Computed values

Sc₄PTeS₂ (Imma) by DFT-r2SCAN -> volume of the conventional unit cell (32 atoms) 649.5 Å³, volume per atom 20.30 Å³
LaNdB₄C₄ (P4/m) by DFT-PBEsol -> unit cell volume (Z = 1) 110.3 Å³
Au₂InSi₃ (P4̄m2) by MACE-MPA-0 (machine-learned potential) -> unit cell volume 119.3 Å³, number of formula units Z 1
Ti₂NbCN₂ (Imm2) by DFT-PBEsol -> cell volume V 119.1 Å³, number of atoms in the cell 12, volume per atom 9.922 Å³